First-principles data

With PBEsol+DMFT, we obtain for CuFeGe in Cmcm, orthorhombic a highest long-lived on-site d-electron moment in the paramagnetic (PM) phase of 1.278 μB, a maximum instantaneous local moment of a d shell of 2.082 μB and a quasiparticle mass renormalisation of 3.011.

Calculations on C14 Co2Ta in P63/mmc, hexagonal ([11-20] axis strained uniaxially by +3%) with PBEsol+DMFT yield a highest long-lived on-site d-electron moment in the paramagnetic (PM) phase of 0.317 μB, a maximum instantaneous local moment of a d shell of 1.499 μB and a quasiparticle mass renormalisation of 1.384.

With PBEsol+DMFT, we obtain for vanadium digermanide in P6222, hexagonal (biaxially strained by +2.4% in the (11-20) plane) a highest long-lived on-site d-electron moment in the paramagnetic (PM) phase of 0.374 μB, a maximum instantaneous local moment of a d shell of 1.942 μB and a quasiparticle mass renormalisation of 1.348.

With PBEsol+DMFT, we obtain for Ni2CuPt12 in I4/m, tetragonal a highest long-lived on-site d-electron moment in the paramagnetic (PM) phase of 0.387 μB, a maximum instantaneous local moment of a d shell of 1.048 μB and a quasiparticle mass renormalisation of 1.225.

With PBEsol+DMFT, we obtain for a Ni_Mg center in magnesium aluminate spinel (1 of 8 replaced) a highest long-lived on-site d-electron moment in the paramagnetic (PM) phase of 1.903 μB and a maximum instantaneous local moment of a d shell of 1.930 μB.

With PBEsol+DMFT, we obtain for Co3IrSi4 in R3, rhombohedral a highest long-lived on-site d-electron moment in the paramagnetic (PM) phase of 0.078 μB, a maximum instantaneous local moment of a d shell of 1.323 μB and a quasiparticle mass renormalisation of 1.266.

Calculations on GaMnGe in I4/mmm, tetragonal with PBEsol+DMFT yield a highest long-lived on-site d-electron moment in the paramagnetic (PM) phase of 2.377 μB and a maximum instantaneous local moment of a d shell of 2.881 μB.

With PBEsol+DMFT, we obtain for Au3Co3Fe in Cm, monoclinic a highest long-lived on-site d-electron moment in the paramagnetic (PM) phase of 2.485 μB and a maximum instantaneous local moment of a d shell of 2.731 μB.

With PBEsol+DMFT, we obtain for HfBi2FeO6(010) surface in P21/c, monoclinic (d_slab = 9.0 Å) a highest long-lived on-site d-electron moment in the paramagnetic (PM) phase of 3.865 μB and a maximum instantaneous local moment of a d shell of 3.884 μB.

With PBEsol+DMFT, we obtain for Ag5NiSn2 in R3m a highest long-lived on-site d-electron moment in the paramagnetic (PM) phase of 0.105 μB, a maximum instantaneous local moment of a d shell of 0.943 μB and a quasiparticle mass renormalisation of 1.212.

Calculations on Ti2LaBaO6 in P4/mmm, tetragonal (P = 5 GPa) with PBEsol+DMFT yield a highest long-lived on-site d-electron moment in the paramagnetic (PM) phase of 0.175 μB, a maximum instantaneous local moment of a d shell of 1.259 μB and a quasiparticle mass renormalisation of 1.357.

With PBEsol+DMFT, we obtain for Nb4TiTaGe4 in P4/m, tetragonal a highest long-lived on-site d-electron moment in the paramagnetic (PM) phase of 0.145 μB, a maximum instantaneous local moment of a d shell of 1.721 μB and a quasiparticle mass renormalisation of 1.103.

Calculations on Co2Au2CuSb in P-6m2 with PBEsol+DMFT yield a highest long-lived on-site d-electron moment in the paramagnetic (PM) phase of 1.027 μB, a maximum instantaneous local moment of a d shell of 1.616 μB and a quasiparticle mass renormalisation of 2.296.

Calculations on Zr2CrPt in Cmmm with PBEsol+DMFT yield a highest long-lived on-site d-electron moment in the paramagnetic (PM) phase of 0.767 μB, a maximum instantaneous local moment of a d shell of 2.099 μB and a quasiparticle mass renormalisation of 1.447.

With PBEsol+DMFT, we obtain for Mo2Ta3V2C7 in R3m, rhombohedral a highest long-lived on-site d-electron moment in the paramagnetic (PM) phase of 0.216 μB, a maximum instantaneous local moment of a d shell of 1.769 μB and a quasiparticle mass renormalisation of 1.141.

With PBEsol+DMFT, we obtain for SnPt2VCa in I-4m2, tetragonal a highest long-lived on-site d-electron moment in the paramagnetic (PM) phase of 1.449 μB, a maximum instantaneous local moment of a d shell of 2.424 μB and a quasiparticle mass renormalisation of 1.929.